[PBE0] SrMgHf7O16 (strontium magnesium hafnium oxide) (space group P1): average volume per atom = 12 Å³ per atom
[DFT-r2SCAN] K2Ti(IO3)6 (space group R-3): minimum I–O interatomic distance = 1.81 Å, minimum Ti–O interatomic distance = 1.95 Å, minimum K–O interatomic distance = 2.82 Å
[MACE-MPA-0 (machine-learned potential)] ordered Hf0.75Ti0.25P (space group P2/c): lowest Γ-point phonon frequency excluding acoustic modes (imaginary reported as negative) = 16.86 cm⁻¹
[DFT-r2SCAN] intermetallic BaLaCu10 (space group Pmmm): average interband ε₂ between 800 and 2500 nm = 43
[DFT-r2SCAN] orthorhombic perovskite ScAlO3: average on-site force constant of Sc = 254 N/m, average on-site force constant of Al = 331 N/m, average on-site force constant of O = 248 N/m
[DFT-r2SCAN] Ti3Au4In (space group P4/mmm): number of 3d electrons per titanium atom in filled states = 2.9, occupied Ti 3d band center relative to the Fermi level = -1.79 eV, number of 5d electrons per gold atom in filled states = 9.6, occupied Au 5d band center relative to the Fermi level = -5.19 eV, number of 5s electrons per indium atom in filled states = 1.3, occupied In 5s band center relative to the Fermi level = -6.23 eV
[sX-LDA] InRhBr6 (indium rhodium bromide) (space group C2), isolated sheet, layer number N = 1: theoretical bandgap = 3.2 eV
[DFT-r2SCAN] K4AgMg3F12 (potassium silver magnesium fluoride) (space group Im-3m): average volume per atom = 14 Å³ per atom